K2SrZn2H8 [R-3m]; r2SCAN + spin-orbit coupling; r2SCAN E_g w/ SOC 4.29 eV
P63/m Ti3Se4(10-10) on P63/mmc MoS2(0001); r2SCAN+rVV10; shortest interatomic distance across the interface 2.39 Å; interface dipole -0.790 eV